{"compound": "SnTaF₇", "space_group": "#11", "method": "r²SCAN", "mass density [g/cm³]": 5.82}